Computed values

MgBeO₂ (space group Cmc2₁); DFT (r2SCAN); magnetic moment 0.00 μB per atom